Calculated properties

Task: estimate the AM05 result for the V-Fe-Co-Al compound V4Fe3Co3Al2 (space group I4/mmm) (remark: another spin order may be lower).
Answer: total spin moment 3.97 μB per formula unit

Q: What does r2SCAN meta-GGA give for Ba3Sb2O (space group Pbam)?
A: The total spin moment is 0.00 μB per formula unit.

Q: What does r2SCAN+rVV10 give for LiMnSb (space group F-43m)?
A: The total spin moment is 0.00 μB per formula unit.

Task: estimate the TM result for IrNiPd4 (space group Amm2) (remark: another spin order may be lower).
Answer: total spin moment 2.22 μB per formula unit

Task: estimate the r2SCAN+rVV10 result for In4SbAs3 (space group Cmcm).
Answer: total spin moment 0.00 μB per formula unit

Q: What does r2SCAN meta-GGA give for the Lu-Co-Ru compound Lu2Co3Ru (space group R-3m)?
A: The total spin moment is 4.58 μB per formula unit.

Task: estimate the r2SCAN+rVV10 result for platinum chromium oxide (PtCrO2) (space group C2/m).
Answer: total spin moment 0.00 μB per formula unit

Q: What does r2SCAN meta-GGA give for the Mn-Sn compound MnSn (space group P2_13) (remark: another spin order may be lower)?
A: The total spin moment is 3.55 μB per formula unit.

Q: What does r2SCAN meta-GGA give for zirconium titanium carbide (ZrTiC) (space group Imma)?
A: The total spin moment is 0.00 μB per formula unit.

Task: estimate the r2SCAN meta-GGA result for Cs2SnSi3As6 (space group C2/c).
Answer: total spin moment 0.00 μB per formula unit

Task: estimate the r2SCAN+rVV10 result for ScHO (space group P2_1/c).
Answer: total spin moment 0.00 μB per formula unit

Task: estimate the r2SCAN meta-GGA result for Ba3NiPd5 (space group P-3m1).
Answer: total spin moment 0.00 μB per formula unit

Q: What does r2SCAN meta-GGA give for the Mn-Fe compound MnFe (space group Imma)?
A: The total spin moment is 0.00 μB per formula unit.

Task: estimate the r2SCAN meta-GGA result for ruthenium iridium oxide (RuIrO3) (space group P1).
Answer: total spin moment 0.00 μB per formula unit

Q: What does r2SCAN meta-GGA give for ZnIn4As4Te (space group I-4)?
A: The total spin moment is 0.00 μB per formula unit.

Q: What does r2SCAN meta-GGA give for Y3Sn2 (space group P4/mbm)?
A: The total spin moment is 0.00 μB per formula unit.